Calculated properties

Q: What does PBEsol on HSE06 bands with spin–orbit coupling give for valence-band holes in wurtzite GaN?
A: The total DOS mass m$_{d}$* at T = 300 K is 2.1 m0, the effective density of states (300 K) is 7.5 ×10¹⁹ per cm³, the modeled Seebeck coefficient at a carrier concentration of 1 × 10¹⁸ cm⁻³ and 300 K is 560 μV K⁻¹, the PF_max (model, 300 K) is 29 μW/(cm K²), the electronic contribution to the dielectric constant is 5.20 and the static dielectric constant ε$_{0}$ is 9.8.